Calculated properties

Measurements on SrO (Fm-3m) find a band gap of 5.7 eV.
Q: What does DFT-r2SCAN give for rock-salt SrO (Fm-3m)?
A: The computed band gap is 3.82 eV.

Q: What does DFT-r2SCAN give for CKO₂Ti₂ (P-3m1, trigonal)?
A: The resistivity at 300 K of a square wire 8 nm wide in r2SCAN is 32.9 μΩ cm.

As measured, ZrN (Fm-3m) has a formation enthalpy of -365.3 kJ/mol (298.15 K).
Task: estimate the PBEsol+SOC result for B1 zirconium nitride.
Answer: formation energy -1.97 eV/atom

Q: What does DFT-PBE give for Ta5MoB4 (P4/m)?
A: The density is 13.90 g/cm³, the energy above competing phases is 0 meV/atom, the cohesive energy is 7.89 eV/atom and the states at Fermi level is 0.28 per eV per atom.

Task: estimate the MACE-MPA-0 (machine-learned potential) result for C₂HfSi (P3m1, trigonal) (ordered P3m1 structure with 38% unlike-atom pairs).
Answer: volume 13.3 Å³/atom

Q: What does DFT-r2SCAN give for Mg₂Ru₅Sn₃ (C2/m, monoclinic)?
A: The energy above competing phases is 20 meV/atom and the states at Fermi level is 0.88 per eV per atom.

In experiments on KCl (Fm-3m), the surface electron affinity is 0.4 eV.
Task: estimate the DFT-HSE06 result for rock-salt potassium chloride (001) (slab thickness = 6.2 Å).
Answer: surface electron affinity 1.06 eV

Q: What does DFT-r2SCAN give for BBaO₃Rb (C2/m, monoclinic)?
A: The volume is 16.5 Å³/atom.

Task: estimate the DFT-r2SCAN result for luzonite Ga₀.₇₅Al₀.₂₅As (pressurized to 4 GPa).
Answer: static dielectric constant 11.9

Q: What does B3LYP give for AsB₂N (P-4m2, tetragonal) (pressurized to 6 GPa)?
A: The computed band gap is 1.53 eV.

Task: estimate the a test of r2SCAN's magnetic order (no splitting calculated) result for Na₂MnSiO₄ (sodium manganese silicate) (Pc, monoclinic).
Answer: mean altermagnetic splitting in HSE06 0.000 eV

Task: estimate the DFT-r2SCAN result for HoBi2O4I (P4/mmm).
Answer: depth of the polar well 0.0 meV per atom and barrier to reversing the polarisation 0.0 meV per atom

Q: What does DFT-r2SCAN give for BaF₃O₂Ta (P4/nmm, tetragonal)?
A: The density is 6.85 g/cm³, the energy above competing phases is 31 meV/atom and the cohesive energy is 6.25 eV/atom.

Q: What does DFT-PBEsol give for Mg3ZnO4 (Cmmm) (-2.4% uniaxial strain along [010], other dimensions held)?
A: The lowest optical phonon at the zone centre (negative if imaginary) is 158.1 cm⁻¹.

Task: estimate the DFT-PBEsol result for CCdSc₃ (Pm-3m, cubic).
Answer: formation energy -0.51 eV/atom

Task: estimate the DFT-PBE result for CFe₃Li (Pm-3m, cubic).
Answer: largest atomic moment 1.64 μB, magnetisation 1.09 T, size of the spin polarisation at Fermi level 82 % and lead of parallel spins over the best other order 68 meV per magnetic atom

Q: What does DFT-PBEsol give for AgTi (I4₁/amd, tetragonal)?
A: The computed band gap is 0.00 eV.

Task: estimate the DFT-r2SCAN result for H₅RuSr₂ (P4/mmm, tetragonal).
Answer: volume 13.5 Å³/atom

Q: What does DFT-r2SCAN give for Mo₃SnTi (R3m, rhombohedral) (without spin polarization)?
A: The density is 9.15 g/cm³, the cohesive energy is 5.03 eV/atom and the states at Fermi level is 0.403 per eV per atom.

Q: What does DFT-r2SCAN give for RbKTeSe2 (Cm)?
A: The formation energy is -0.95 eV/atom.

Q: What does DFT-PBEsol give for NbNi₃ (I4/mmm, tetragonal) (with the lattice vectors of NbGa₃)?
A: The mean distance to the nearest neighbour is 2.667 Å and the mean distance from the Ni site to its 12 nearest neighbours is 2.805 Å.

Q: What does DFT (LDA) give for D022 titanium trialuminide (I4/mmm, tetragonal)?
A: The volume is 15.0 Å³/atom.

Q: What does rVV10 give for a two-dimensional (2D) nanosheet of C (carbon) (parallel-stacked bilayer with C in the hollow position) (remark: doubtful)?
A: The work function is 4.34 eV.

Task: estimate the DFT-r2SCAN result for BaCdTe₂ (Pnma, orthorhombic).
Answer: computed least direct gap 1.58 eV